DFT results

r2SCAN+U predicts that Fe8Zn3CaO16 (space group I-42d) has a unit cell volume of 1247 Å³, a number of formula units Z of 4 and a volume per atom of 11.13 Å³. r2SCAN gives Mn4Cr2GeSiC2 (space group I-42m) a unit cell volume (20 atoms) of 230.4 Å³ and a volume per atom of 11.52 Å³. PET-OMat-S (machine-learned potential) gives TiWIr3Ni3 (space group Pmm2) a unit cell volume (Z = 1) of 107.1 Å³ and a volume per atom of 13.39 Å³. r2SCAN+rVV10 gives PuPmRb2Te4 (space group P2/m) a unit cell volume (8 atoms) of 307.8 Å³. PBEsol predicts that CrHfN2 (space group I41/amd) has a unit cell volume of 162.4 Å³ and a number of atoms in the cell of 16. rev-vdW-DF2 gives TaPtSe2Te2 (space group Pm) a unit cell volume of 147.0 Å³ and a number of atoms in the cell of 6. rev-vdW-DF2 gives ordered Ga0.5Al0.5Bi (space group P63mc) a unit cell volume (8 atoms) of 240.8 Å³. r2SCAN+rVV10 gives β-K2Te2 (space group P63/mmc) a unit cell volume of 324.9 Å³ and a number of atoms in the cell of 8. r2SCAN gives Hg2La (space group P6/mmm) a unit cell volume (Z = 1) of 79.72 Å³ and a volume per atom of 26.57 Å³. SevenNet-l3i5 (machine-learned potential) gives Mg2STe (space group P-4m2) a unit cell volume of 113.3 Å³, a number of atoms in the cell of 4 and a volume per atom of 28.32 Å³. r2SCAN predicts that MnLaC (space group P4/nmm) has a unit cell volume (Z = 2) of 105.8 Å³ and a volume per atom of 17.64 Å³. r2SCAN predicts that Ta3Ni4Ru2Ga3 (space group I4/mmm) has a unit cell volume of 325.7 Å³ and a number of formula units Z of 2. PET-OMat-S (machine-learned potential) gives Bi2SeS2 (space group Pnma) a unit cell volume of 548.5 Å³ and a number of atoms in the cell of 20. PBEsol gives Mg2Ge2AsP3 (space group C2) a unit cell volume (16 atoms) of 361.0 Å³. r2SCAN predicts that TaZr3CN3 (space group P4/mmm) has a unit cell volume of 94.56 Å³ and a number of atoms in the cell of 8. r2SCAN predicts that vacancy-ordered double perovskite caesium hexachloroplatinate has a unit cell volume of 1105 Å³ and a number of formula units Z of 4. r2SCAN+U predicts that PtCrO4 (space group I41md) has a unit cell volume (Z = 4) of 245.5 Å³. r2SCAN gives V4K2O11 (space group C2) a unit cell volume (34 atoms) of 564.1 Å³ and a volume per atom of 16.59 Å³. SevenNet-l3i5 (machine-learned potential) gives AgRbCs4O2Se (space group P4/mmm) a unit cell volume of 342.4 Å³ and a number of atoms in the cell of 9. PBE predicts that GaAlCu2Co2As2 (space group Pm) has a unit cell volume of 113.0 Å³ and a number of atoms in the cell of 8. PBEsol gives Ru2PdCu3Fe6 (space group P4/mmm) a unit cell volume (Z = 1) of 142.5 Å³ and a volume per atom of 11.88 Å³. r2SCAN gives UNi4In (space group F-43m) a unit cell volume (Z = 4) of 343.7 Å³ and a volume per atom of 14.32 Å³. HSE12 gives RhCo (space group Amm2) (remark: doubtful: the cell isn't fully relaxed) a unit cell volume of 163.2 Å³ and a number of atoms in the cell of 12. PBEsol gives Pd2CuIn (space group P4/mmm) a unit cell volume of 59.85 Å³ and a number of atoms in the cell of 4. MACE-MPA-0 (machine-learned potential) predicts that SnCoAg2S4 (space group Fmm2) has a unit cell volume of 727.5 Å³ and a number of formula units Z of 4. PBE gives Ta4ZrC5 (space group C2/m) a unit cell volume of 230.7 Å³, a number of atoms in the cell of 20 and a volume per atom of 11.54 Å³. r2SCAN gives CoMnCr2 (space group P4mm) a unit cell volume of 49.64 Å³ and a number of formula units Z of 1. rev-vdW-DF2 predicts that Pt2SSe3 (space group P3m1) has a unit cell volume of 124.1 Å³, a number of formula units Z of 1 and a volume per atom of 20.69 Å³. PBEsol gives ZnCdMg2Se4 (space group P4/mmm) a unit cell volume of 163.3 Å³ and a number of formula units Z of 1. PET-OMAD-S (machine-learned potential) predicts that LaAuSb2 (space group P4/nmm) has a unit cell volume of 202.1 Å³, a number of atoms in the cell of 8 and a volume per atom of 25.27 Å³. r2SCAN+rVV10 gives IrNaCs2I6 (space group Fm-3m) a unit cell volume of 1549 Å³ and a number of atoms in the cell of 40. r2SCAN gives TlDy2 (space group Pmmn) a unit cell volume (Z = 4) of 333.2 Å³.